1. alpha-aluminium oxide in R-3c, No. 167, Si on the Al site next to N on the O site: PBE0 complex binding energy ((N(O)-Si(Al))^••• formed from N(O)^•• + Si(Al)^•, isolated defects minus complex) -0.56 eV, complex binding energy ((N(O)-Si(Al))^•• formed from N(O)^• + Si(Al)^•, isolated defects minus complex) -0.07 eV, complex binding energy ((N(O)-Si(Al))^• formed from N(O)^× + Si(Al)^•, isolated defects minus complex) 0.39 eV, complex binding energy ((N(O)-Si(Al))^× formed from N(O)′ + Si(Al)^•, isolated defects minus complex) 1.08 eV, complex binding energy ((N(O)-Si(Al))′′ formed from N(O)′ + Si(Al)′, isolated defects minus complex) 0.60 eV